Calculated properties

With r2SCAN, we obtain for Ti2Ni3Pd3 (No. 47) an ε1 at 633 nm of 2.6 and an imaginary part of the dielectric function at 633 nm of 47.
With r2SCAN on a learned potential's paths, we obtain for Ca diffusion via vacancies in Ca2Hf7O16 (No. 148) (ion charge: 2, path: the easiest) an Em of 1.29 eV.
Calculations on Cs2CuIrI6 (No. 225) with r2SCAN yield a formation energy per atom of -0.87 eV/atom.
Calculations on the 119Sn Mössbauer spectrum of SrAu2SnGe (No. 129) with r2SCAN yield an isomer shift at Sn nuclei (CaSnO3 or SnO2 standard) of 2.21 mm/s, a Sn quadrupole splitting of 0.87 mm/s, an electric field gradient Vzz at Sn of -10.5 ×10²¹ V/m² and an EFG asymmetry parameter η at the Sn site of 0.00.
Calculations on a dilute B solute on Si's site in Rh4Si5 (P21/m) with r2SCAN (remark: with a chemical potential of -0.1 eV for the replaced atom) yield a solution enthalpy referenced to the pure solute element of 0.82 eV.
Calculations on Ca2YZrAs4 (P2/m) with r2SCAN yield a minimum Zr–As interatomic distance of 2.77 Å, a minimum Y–As interatomic distance of 2.87 Å and a minimum Ca–As interatomic distance of 2.93 Å.
With r2SCAN, we obtain for Gd2Cu2Tl (No. 65) a Drude plasma energy ħΩ_p of 4.39 eV, a root mean square (RMS) electron velocity on the Fermi surface of 4.89 ×10⁵ m/s, a λ × ρ0 of 13.4 ×10⁻¹⁶ Ω m², a ħω_p,min of 3.45 eV, a largest principal value of ωp of 4.86 eV and a resistivity × MFP along the best axis of 10.9 ×10⁻¹⁶ Ω m².
With LDA, we obtain for K2PdH3Cl (Amm2) a lowest photon energy hν with α ≥ 10 μm⁻¹ of 2.279 eV, a R(589 nm) of 19.26 %, a RI at 589 nm of 2.559, an absorption index k at 589 nm of 0.109, a RI at 193 nm of 1.524 and an absorption index k at 193 nm of 0.724.